Simulation summary

According to r²SCAN+rVV10, amorphous Si37B35H28 at 2.081 g/cm³ (remark: a learned potential made the glass; this method failed its lab check; its conductivities tend to be low) has a thermal conductivity (Allen-Feldman, 100 K) of 0.312 W m⁻¹ K⁻¹, a thermal conductivity (Allen-Feldman, 150 K) of 0.406 W m⁻¹ K⁻¹, a thermal conductivity (Allen-Feldman, 200 K) of 0.462 W m⁻¹ K⁻¹, a thermal conductivity (Allen-Feldman, 250 K) of 0.500 W m⁻¹ K⁻¹, a thermal conductivity (Allen-Feldman, 400 K) of 0.556 W m⁻¹ K⁻¹ and a thermal conductivity (Allen-Feldman, 500 K) of 0.573 W m⁻¹ K⁻¹.
At the r²SCAN+rVV10 level, amorphous Si<sub>24</sub>C<sub>48</sub>N<sub>11</sub>H<sub>17</sub> (2.018 g/cm3) (remark: a learned potential made the glass; this method failed its lab check; its conductivities tend to be low) shows a thermal conductivity (Allen-Feldman, 100 K) of 0.356 W m⁻¹ K⁻¹, a thermal conductivity (Allen-Feldman, 150 K) of 0.544 W m⁻¹ K⁻¹, a thermal conductivity (Allen-Feldman, 200 K) of 0.679 W m⁻¹ K⁻¹, a thermal conductivity (Allen-Feldman, 250 K) of 0.774 W m⁻¹ K⁻¹, a thermal conductivity (Allen-Feldman, 400 K) of 0.925 W m⁻¹ K⁻¹ and a thermal conductivity (Allen-Feldman, 500 K) of 0.973 W m⁻¹ K⁻¹.
At the r²SCAN+rVV10 level, amorphous 65.5ZnO-17Ga<sub>2</sub>O<sub>3</sub>-17.5ZrO<sub>2</sub> (mol%) (remark: a learned potential made the glass; this method failed its lab check; its conductivities tend to be low) shows a thermal conductivity (Allen-Feldman, 100 K) of 0.485 W m⁻¹ K⁻¹, a thermal conductivity (Allen-Feldman, 150 K) of 0.640 W m⁻¹ K⁻¹, a thermal conductivity (Allen-Feldman, 200 K) of 0.744 W m⁻¹ K⁻¹, a thermal conductivity (Allen-Feldman, 250 K) of 0.815 W m⁻¹ K⁻¹, a thermal conductivity (Allen-Feldman, 400 K) of 0.925 W m⁻¹ K⁻¹ and a thermal conductivity (Allen-Feldman, 500 K) of 0.958 W m⁻¹ K⁻¹.
According to r²SCAN+rVV10, amorphous Sb<sub>45</sub>Te<sub>55</sub> (remark: a learned potential made the glass; this method failed its lab check; its conductivities tend to be low) has a thermal conductivity (Allen-Feldman, 600 K) of 0.163 W m⁻¹ K⁻¹.